DFT results

TiVTaS6 (P3m1) (on the lattice of TiSnTaS6) was studied in PBEsol+DMFT, where its electronic heat capacity coefficient γ equals 31.662 mJ/(mol K²).
SrCuTeF (P4/nmm) (element: Te) was studied in harmonic phonons in HSE06 (as a correction to r2SCAN's), where its ratio of the lowest phonon gap's upper edge to its lower (1 if there is no gap) by HSE06 equals 1.1, its zero-point energy by HSE06 equals 25.2 meV per atom, its vibrational entropy at 298 K by HSE06 equals 159.2 J/(mol K), its harmonic heat capacity at 298 K by HSE06 equals 95.6 J/(mol K), its mean frequency of Te's vibrations by HSE06 equals 105 cm⁻¹ and its mean force constant of Te by HSE06 equals 97 N/m.
Within PBEsol+DMFT, MnP-type MoAs (Pnma) is found to have an electronic heat capacity coefficient γ of 2.944 mJ/(mol K²).
Within DFT (r2SCAN), Mo6GaSi (Pm-3) is found to have an energy above hull of 0.0 meV/atom, a cohesive energy of 5.42 eV/atom, a states at Fermi level of 0.48 per eV per atom, an unenhanced Sommerfeld coefficient of 9.04 mJ/(mol K²) and a density of 9.44 g/cm³.
La2MgNi2Al3 (Cm) was studied in DFT (r2SCAN), where its energy above hull equals 46 meV/atom, its cohesive energy equals 4.19 eV/atom, its states at Fermi level equals 0.77 per eV per atom, its unenhanced Sommerfeld coefficient equals 14.56 mJ/(mol K²) and its density equals 5.12 g/cm³.
Within DFT (r2SCAN), Rh3PtSn2 (Pmc21) is found to have an energy above hull of 15 meV/atom, a cohesive energy of 5.14 eV/atom, a states at Fermi level of 0.59 per eV per atom, an unenhanced Sommerfeld coefficient of 8.34 mJ/(mol K²), a density of 12.79 g/cm³ and a formation energy with spin-orbit coupling of -0.373 eV/atom.
Within DFT (r2SCAN), CaZn2 (Imma) is found to have an isochoric heat capacity (50 K) of 28.2 J/(mol K), an isochoric heat capacity (100 K) of 55.5 J/(mol K), an isochoric heat capacity (200 K) of 69.0 J/(mol K), an isochoric heat capacity (298 K) of 72.0 J/(mol K), an isochoric heat capacity (600 K) of 74.1 J/(mol K) and an isochoric heat capacity (1000 K) of 74.7 J/(mol K).
Y4CuAg2Zn (R-3m) was studied in DFT (r2SCAN), where its energy above hull equals 20 meV/atom, its cohesive energy equals 3.75 eV/atom, its states at Fermi level equals 0.58 per eV per atom, its unenhanced Sommerfeld coefficient equals 10.96 mJ/(mol K²) and its density equals 6.37 g/cm³.